DFT results

We ran DFT (r2SCAN) on Rh₂Te [Cmcm] and found that its magnetization M is 0.0 μB/atom.
We ran r2SCAN+rVV10 on TlNbOF₄ [C2] and found that its magnetization M is 0.0 μB/atom.
When GaTaO₄ [I4₁md] is calculated with DFT (r2SCAN), the magnetization M is 0.0 μB/atom.
When LaPb₂ [I4₁/amd] is calculated with DFT (r2SCAN), the magnetization M is 0.0 μB/atom.
When Ca₂MgGaN₃ [Cm] is calculated with DFT (r2SCAN), the magnetization M is 0.0 μB/atom.
When GeF₂ [P4₁2₁2] is calculated with r2SCAN+rVV10, the magnetization M is 0.0 μB/atom.
We ran r2SCAN+rVV10 on SbAsP₂Se₆ [P1] and found that its magnetization M is 0.0 μB/atom.
We ran DFT (r2SCAN) on Pd2CdTe [I4/mmm] and found that its magnetization M is 0.0 μB/atom.
We ran DFT (r2SCAN) on RbCdCl3 [P4/mbm] and found that its magnetization M is 0.0 μB/atom.
When KNO₂ [P2₁/c] is calculated with DFT (r2SCAN), the magnetization M is 0.0 μB/atom.
We ran DFT (r2SCAN) on U₂PN₂ [P3̄m1] and found that its magnetization M is 0.6 μB/atom.
We ran r2SCAN+rVV10 on CsYHgO₃ [Cmcm] and found that its magnetization M is 0.0 μB/atom.
We ran DFT (r2SCAN) on Cs₃NbO₂(O₂)₂ [C2] and found that its magnetization M is 0.0 μB/atom.
When Cs₂AgYCl₆ [Fm3̄m] is calculated with r2SCAN+rVV10, the magnetization M is 0.0 μB/atom.
When ThOs₃Si₂ [P6/mmm] is calculated with DFT (r2SCAN), the magnetization M is 0.0 μB/atom.
We ran r2SCAN+rVV10 on Cs₂KBiBr₆ [C2/m] and found that its magnetization M is 0.0 μB/atom.